Simulation summary

## tetragonal yttrium dicarbide (I4/mmm)
r2SCAN results
highest phonon frequency: 1678 cm-1
mean phonon frequency: 436 cm-1
Debye temperature of the mean phonon frequency: 837 K
widest phonon gap: 1104 cm-1
zero point energy: 81.1 meV/atom
isochoric specific heat at 298 K: 0.493 J/(g K)

## film of Au(111) on ZnSb(010)
r2SCAN+rVV10 results
remark: this method failed a lab check: work of separation
work of separation: 1.50 J/m²